[rVV10] Ca2PF (Pmmn), +2% biaxial strain in the (001) plane: energy relative to the unstrained structure = 5.176 meV atom⁻¹, average in-plane stress (σxx + σyy)/2 (tensile > 0) = 1.951 GPa
[r2SCAN+rVV10 shifted to the HSE06 gap] tetragonal Tl4RhSbCl12 (P4/mmm): long-wavelength index of refraction = 2.11, electronic part of the relative permittivity (εel) = 4.44, index of refraction at 589 nm = 2.06, birefringence in the long-wavelength limit = 0.037, birefringence at 589 nm = 0.631, threshold energy for direct absorption of 1 per micrometer = 1.88 eV
[r2SCAN and HSE06] monoclinic GdY3O6 (C2): elastic modulus c44 = 72.3 GPa, elastic modulus c55 = 53.4 GPa, elastic modulus c66 = 72.2 GPa, elastic modulus c15 = 0.3 GPa, elastic modulus c25 = 0.1 GPa, elastic modulus c35 = 0.4 GPa
[PET-MAD-S 1.6 (machine-learned potential)] tetragonal Sc2Ag2Cu2InSn (P-4m2): atomic volume = 17.7 A^3/atom
[r2SCAN+rVV10] sodium chloride: shear modulus of elasticity = 18 GPa, modulus of elasticity in tension = 45 GPa; vs measured: shear modulus 14.69 GPa (rock salt, 295 K, Hill average of measured single-crystal constants, ultrasonic pulse), Young's modulus 40 GPa (rock salt)
[DD-PBE0] orthorhombic indium vanadate (Pnc2), lattice fixed to that of InNbO4: calculated energy band gap = 3.56 eV
[DFT-PBEsol] Zr2N (I41/amd): softest optical mode frequency at q = 0 (negative if unstable) = 163.2 cm⁻¹
[DFT-r2SCAN] monoclinic La2RuCu3 (Cm): elastic modulus c11 = 74.9 GPa, elastic modulus c12 = 63.1 GPa, elastic modulus c13 = 57.5 GPa, elastic modulus c22 = 136 GPa, elastic modulus c23 = 72.1 GPa, elastic modulus c33 = 97.2 GPa